First-principles data

At the DFT-HSE06 level, monoclinic Cd<sub>3</sub>SbBrCl<sub>2</sub> in Pm, monoclinic shows an average nearest-neighbor distance around Br (CN = 2) of 2.638 Å and an average nearest-neighbor distance around Cl (CN = 2) of 2.697 Å.